Simulation summary

| formula | space group | method | total m$_{s}$ (with SOC) [μB per formula unit] |
|---|---|---|---|
| Ni$_{9}$CuSb$_{2}$ | P4/mmm | DFT (r2SCAN) | 1.47 |
| Cs$_{2}$U$_{3}$S$_{8}$ | C2/m | r²SCAN+rVV10 | 1.86 |
| Y$_{5}$IrIn$_{4}$ | P4/mmm | DFT (r2SCAN) | 0.22 |
| Ba$_{2}$Rh$_{2}$SnSi | P4mm | r²SCAN+rVV10 | 0.81 |
| WFeP | P2$_{1}$/m | DFT (r2SCAN) | 0.06 |
| La$_{5}$Ge$_{2}$Sb$_{2}$ | Cmce | r²SCAN+rVV10 | 0.70 |
| La4IrSi | P21/m | DFT (r2SCAN) | 0.60 |